DFT results

| Compound | Symmetry | Method | Formation energy relative to the convex hull [meV atom⁻¹] | Atomisation energy per atom [eV atom⁻¹] | Density [g/cc] | Formation energy with SOC [eV atom⁻¹] |
|---|---|---|---|---|---|---|
| BaBiF5 | C2/c, #15 | DFT (r2SCAN) | 11 | 4.56 | 6.60 | -3.228 |